According to DFT (PBEsol), CaAuCdGe₂ (calcium gold cadmium germanide) (space group No. 119) has a conventional cell volume (10 atoms) of 208.5 Å³. According to PET-OMat-S (machine-learned potential), YPt2Ge2 (space group I4/mmm) has a volume of the conventional unit cell of 188.6 Å³ and a number of formula units Z of 2. At the r2SCAN meta-GGA level, SrPdAuSn2 (space group I-4m2) shows a unit cell volume of 246.5 Å³ and a number of atoms in the cell of 10. According to r2SCAN meta-GGA, intermetallic NdIr₂Zn₉ (space group No. 141) has a unit cell volume of 753.6 Å³ and a number of atoms in the cell of 48.